{"compound": "Ni3C", "space_group": "P6322", "method": "r²SCAN", "remark": "metallic, and in good metals electrons carry most of the heat", "bulk-to-shear modulus ratio": 2.90, "speed of sound (longitudinal) [km/s]": 6.44, "shear wave velocity [km/s]": 3.13, "mean acoustic wave velocity [km/s]": 3.52, "θ_Debye [K]": 494, "minimum lattice contribution to the thermal conductivity [W/(m·K)]": 1.6}
{"compound": "Ba4ZrO6", "space_group": "R-3c, no. 167", "method": "r²SCAN", "bulk-to-shear modulus ratio": 2.14, "speed of sound (longitudinal) [km/s]": 4.73, "shear wave velocity [km/s]": 2.54, "mean acoustic wave velocity [km/s]": 2.83, "θ_Debye [K]": 320, "minimum lattice contribution to the thermal conductivity [W/(m·K)]": 0.78}